Simulation summary

When Ta6Mo [I4/mmm] is calculated with GGA-PBEsol, the conventional cell volume (Z = 2) is 241.9 Å³ and the volume per atom is 17.28 Å³.
We ran GGA-PBEsol on YAc3Sb2 [#115] and found that its conventional cell volume is 205.9 Å³, its number of formula units Z is 1 and its volume per atom is 34.31 Å³.
When MgLuPd4In2 [#166] is calculated with MACE-MPA-0 (machine-learned potential), the conventional cell volume (hexagonal axes) is 432.3 Å³ and the number of formula units Z is 3.
When Cd3Se2Te [#156] is calculated with GGA-PBEsol, the conventional cell volume (12 atoms) is 361.0 Å³.
When Sc5In3N8 [R-3m] is calculated with GGA-PBEsol, the conventional cell volume (hexagonal axes, 48 atoms) is 560.2 Å³.
We ran r2SCAN+U on TiW2O6 [#4] and found that its conventional cell volume (Z = 4) is 406.4 Å³.
We ran r²SCAN on TiIr [Pmma] and found that its conventional cell volume is 178.6 Å³ and its number of atoms in the cell is 12.
We ran PET-OMAD-S+D3(BJ) (machine-learned potential) on magnesium tin nitride (MgSnN2) [#122] and found that its conventional cell volume (16 atoms) is 218.4 Å³.
We ran r2SCAN+U on MgVICl3 [#12] and found that its conventional cell volume is 647.5 Å³ and its number of atoms in the cell is 24.
We ran GGA-PBE on CuFeC [Fdd2] and found that its conventional cell volume (Z = 16) is 452.6 Å³.
When MgCdZn2Te4 [Cm] is calculated with GGA-PBEsol, the conventional cell volume (16 atoms) is 493.3 Å³.
We ran r²SCAN on SrScAg5 [#119] and found that its conventional cell volume (Z = 2) is 297.3 Å³.
When Nb2Cr2CN [#99] is calculated with GGA-PBEsol, the conventional cell volume (6 atoms) is 66.53 Å³ and the volume per atom is 11.09 Å³.
When Ti3Bi2 [P4/nmm] is calculated with r²SCAN, the conventional cell volume is 237.9 Å³ and the number of atoms in the cell is 10.
When Sc2InGaO6 [P-3m1] is calculated with LDA, the conventional cell volume is 118.6 Å³, the number of formula units Z is 1 and the volume per atom is 11.86 Å³.
When silver antimony disulfide (AgSbS2) [#99] is calculated with rMS-RPBEl, the conventional cell volume is 90.55 Å³ and the number of atoms in the cell is 4.